CuRuZrSc (F-43m) / r²SCAN / copper 3d occupation number per atom 9.7 / DOS-weighted average of E − E_F over occupied Cu 3d states -3.47 eV
BiMgInBr6 (P-31c) / r²SCAN+rVV10 / average Bader charge of Bi 1.53 e / average Bader charge of Mg 1.71 e / average Bader charge of In 0.78 e / average Bader charge of Br -0.67 e
Dy6TeO12 (R-3) / r²SCAN / d_NN(Te–O) 1.95 Å / d_NN(Dy–O) 2.19 Å
CrP3O9 (P21/c), (010) surface, ending in O over PO / r²SCAN+U / empty surface state depth below E_C 1.08 eV / mean of the two principal surface stresses (tension positive) 0.5 N/m
YPt8Sb2 (C2/m) / r²SCAN / Re(ε) at 633 nm -2.8 / dielectric loss factor ε″ at 633 nm wavelength 20
Ca8Mg2Pd (C2/m) / r²SCAN / imaginary part of the interband dielectric function at 0.5 eV 86 / imaginary part of the interband dielectric function at 0.75 eV 39 / imaginary part of the interband dielectric function at 1 eV 21 / imaginary part of the interband dielectric function at 1.25 eV 13 / imaginary part of the interband dielectric function at 1.5 eV 8.0 / imaginary part of the interband dielectric function at 2 eV 4.9
Al9Fe3Si (P63/mmc) / r²SCAN / iron 3d occupation number per atom 7.1 / DOS-weighted average of E − E_F over occupied Fe 3d states -2.22 eV / aluminum 3p occupation number per atom 2.2 / DOS-weighted average of E − E_F over occupied Al 3p states -4.59 eV / silicon 3p occupation number per atom 3.0 / DOS-weighted average of E − E_F over occupied Si 3p states -5.07 eV
SnZnCl6 (R-3), +1.5% biaxial strain in the (0001) plane / DSH / calculated lowest direct bandgap 4.092 eV
VMoRhPt (Pmmm) / r²SCAN / bulk elastic modulus 277 GPa
Au2Na6O (Fm-3m) / r²SCAN / principal EFG component V_zz at the Na site -2.28 ×10²¹ V/m² / EFG asymmetry parameter η at the Na site 0.00 / modulus of the sodium nuclear quadrupole coupling e²Qq/h 5.73 MHz / highest Na NQR frequency 2.87 MHz / principal EFG component V_zz at the Au site 0.00 ×10²¹ V/m² / principal EFG component V_zz at the O site 0.00 ×10²¹ V/m²
monoclinic HfO2 (P21/c), Lu on Hf's site next to Sr on Hf's site / HSE06 (remark: the host may rearrange around Lu_Hf–Sr_Hf(+2); the host may rearrange around Lu_Hf–Sr_Hf(0)) / (2+/0) CTL above the VBM 0.17 eV / (2+/0) CTL below the CBM 5.52 eV
Mg2CaF6 (C2/m), at 300 K / r²SCAN / κ_lat (a axis) 4.4 W/(m K) / LTC along the b-axis 6.6 W/(m K) / κ_L along c 4.4 W/(m K)
Na3AcBi2Te6 (C2/m) / r²SCAN+rVV10 / mean Bader basin volume V_Bader of Na 10.4 Å^3 / mean Bader basin volume V_Bader of Bi 26.5 Å^3 / mean Bader basin volume V_Bader of Ac 27.3 Å^3 / mean Bader basin volume V_Bader of Te 48.7 Å^3
AlCo6La12 (Im-3) / r²SCAN / T_CW 205 K
CsKBa2Sb2 (P-3m1), 1 + 1 superlattice / vdW-DF-C09 / hole effective mass (harmonic mean over directions) 0.154 m0 / shear modulus (VRH average) 17.01 GPa / Young's modulus (Voigt–Reuss–Hill average) 42.09 GPa / highest phonon frequency at q = 0 for the cell used in the calculation 117.5 cm^-1 / Poisson's ratio ν_H in the Hill approximation 0.238 / longitudinal wave velocity of the polycrystalline aggregate 3.162 km s⁻¹
CuSr2F8 (C2/m) / PBEsol / formation enthalpy -2.6 eV per atom
SrSnTeO6 (P312), interstitial H / r²SCAN with HSE06 band edges / number of unpaired electrons (q = +1) 0.00 / number of unpaired electrons (q = 0) 1 / number of unpaired electrons (q = -1) 0.00
AlGaN2 (P-4m2), +1.6% biaxial strain in the (001) plane / HSE06 / calculated lowest direct bandgap 3.983 eV / E_strained − E_unstrained 4.713 meV atom⁻¹ / mean in-plane stress σ_∥ (positive = tensile) 4.256 GPa
UO10Cl2 (P-1) / r²SCAN+rVV10 / crystallographic density D_x 4.29 g cm⁻³ / ΔE vs. competing phases 122 meV atom⁻¹ / cohesive energy per atom 3.80 eV per atom
AlRbPH (P63mc) / PET-OMAD-S (machine-learned potential) / minimum optical phonon frequency ω_min at the Γ point (imaginary modes negative) 61.91 cm^-1
Ge6SSe4Te (Cm), at 1.5 GPa / HSE06 / calculated lowest direct bandgap 0.566 eV
YBaNaCl6 (P-31c) / r²SCAN+rVV10 (remark: has imaginary modes) / minimum phonon frequency (negative if imaginary) -12 cm^-1 / maximum phonon frequency 304 cm^-1 / highest LO phonon frequency at Γ 304 cm^-1
ZnMgSe2 (Pmn21), Se-on-Zn antisite defect / r²SCAN+rVV10 with HSE06 band edges / number of unpaired electrons (q = +2) 0.00 / number of unpaired electrons (q = +1) 1 / number of unpaired electrons (q = 0) 0.00 / number of unpaired electrons (q = -1) 1 / number of unpaired electrons (q = -2) 0.00
Zn3MgSe3Te (Amm2), -3% biaxial strain in the (001) plane / DD-r²SCANH / calculated band gap E_g 2.6 eV
Cu6Ge (R-3m) / r²SCAN / volume 12 Å^3/atom
Cu2Al2SeS3 (C2), interstitial H, in the growth that favours it most / r²SCAN with HSE06 band edges (remark: further charges may be stable) / defect formation energy at the valence band maximum (q = +1) 0.86 eV / defect formation energy at the valence band maximum (q = 0) 2.09 eV / defect formation energy at the valence band maximum (q = -1) 3.22 eV
K2Np3O14Te2 (P-1) / r²SCAN / magnetic moment 0.0 μB per atom
CoGeTe (100) surface (P21/c), no spin / r²SCAN+rVV10 / surface energy σ 1.0 J m-2
Cu2BaO2 (I41/amd) / r²SCAN / mean Bader basin volume V_Bader of Ba 23.7 Å^3 / mean Bader basin volume V_Bader of Cu 15.9 Å^3 / mean Bader basin volume V_Bader of O 13.4 Å^3
Hg4Te2SeS (I-42m) / r²SCAN+rVV10 / colour parameter L* 64 / a* 1 / yellowness (b*) 2 / CIELAB chroma C* 2
TiSr2O3F2 (P4/nmm) / SevenNet-l3i5 (machine-learned potential) / minimum optical phonon frequency ω_min at the Γ point (imaginary modes negative) 44.41 cm^-1
Ir12Hf3Sc (P4/mmm), neutral He interstitial, 32-atom cell, from the pure elements / vdW-DF2 (remark: doubtful: it includes the strain energy of another functional's geometry) / formation enthalpy 4.9 eV